* Mo2C (molybdenum hemicarbide) (P-3m1, trigonal), on the lattice of Ta2C: PBEsol phonon-limited resistivity at 300 K 17.3 μΩ cm; vs observed: unstrained Mo2C (hexagonal, P63/mmc): resistivity 57 μΩ cm
* Pd2AuCd (P4/mmm, tetragonal): PBEsol phonon-limited resistivity at 300 K 2.7 μΩ cm
* Sr2Ag (I4/mmm), on the lattice of Ba2Ag: r2SCAN phonon-limited resistivity at 300 K 29.9 μΩ cm
* B2 MnNi (Pm-3m): PBEsol phonon-limited resistivity at 300 K 3.2 μΩ cm
* CaPtN (P42/mmc, tetragonal): r2SCAN phonon-limited resistivity at 300 K 5.0 μΩ cm
* TaMoC (P4/nmm): r2SCAN phonon-limited resistivity at 300 K 33.0 μΩ cm
* Sc2PtAuGe2 (P3m1, trigonal): r2SCAN phonon-limited resistivity at 300 K 26.0 μΩ cm
* SrPtAs (P63/mmc, hexagonal): PBEsol + spin-orbit coupling phonon-limited resistivity at 300 K 47.0 μΩ cm
* BaPt2Ga2 (I4/mmm, tetragonal): PBEsol phonon-limited resistivity at 300 K 22.9 μΩ cm
* Lu5In3O (I4/mcm, tetragonal): r2SCAN phonon-limited resistivity at 300 K 55.0 μΩ cm
* Sc2SbSe (R3m, rhombohedral): PBEsol phonon-limited resistivity at 300 K 66.3 μΩ cm
* Ti2Ge (I4/mmm, tetragonal): r2SCAN phonon-limited resistivity at 300 K 48.1 μΩ cm
* TiAl3-type Pd3In: r2SCAN phonon-limited resistivity at 300 K 4.4 μΩ cm
* Zr3As (P42/n, tetragonal): PBEsol phonon-limited resistivity at 300 K 230.0 μΩ cm
* CdHfZn (I4mm, tetragonal): r2SCAN phonon-limited resistivity at 300 K 16.6 μΩ cm
* La2Ru2Ga2C (C2/m, monoclinic): r2SCAN phonon-limited resistivity at 300 K 59.0 μΩ cm
* ordered Ta0.5Nb0.5Mn (P4/mmm, tetragonal): r2SCAN phonon-limited resistivity at 300 K 5.1 μΩ cm
* Co6Ge2B (Amm2, orthorhombic): PBEsol phonon-limited resistivity at 300 K 170.0 μΩ cm
* CaZn2Al2 (I4/mmm, tetragonal): r2SCAN phonon-limited resistivity at 300 K 8.6 μΩ cm
* Ag2Cu5Al (I4/mmm, tetragonal): PBEsol phonon-limited resistivity at 300 K 4.5 μΩ cm
* L12 MnPd3 (Pm-3m, cubic): PBEsol phonon-limited resistivity at 300 K 17.0 μΩ cm
* KHg2 (Imma, orthorhombic): r2SCAN phonon-limited resistivity at 300 K 56.7 μΩ cm
* Mg3GaC (Pm-3m, cubic): r2SCAN phonon-limited resistivity at 300 K 12.2 μΩ cm
* Cu8Si (I4/mmm, tetragonal): r2SCAN phonon-limited resistivity at 300 K 4.9 μΩ cm
* LiCu2Si (Fm-3m, cubic): PBEsol phonon-limited resistivity at 300 K 5.2 μΩ cm
* SrLaIr (P3m1): PBEsol phonon-limited resistivity at 300 K 43.6 μΩ cm
* FeNiPt4 (Cmmm, orthorhombic): PBEsol phonon-limited resistivity at 300 K 4.7 μΩ cm
* TiRuNiZn (Pmmm, orthorhombic): PBEsol phonon-limited resistivity at 300 K 13.7 μΩ cm
* Hf2GaC (P63/mmc, hexagonal): r2SCAN phonon-limited resistivity at 300 K 19.0 μΩ cm
* LaY5In6 (Immm): r2SCAN phonon-limited resistivity at 300 K 38.0 μΩ cm
* Nb4InSiC2 (P-6m2, hexagonal), on the lattice of Nb4InGaC2: r2SCAN phonon-limited resistivity at 300 K 34.9 μΩ cm
* MoB3 (molybdenum triboride) (R-3m, rhombohedral): r2SCAN phonon-limited resistivity at 300 K 19.0 μΩ cm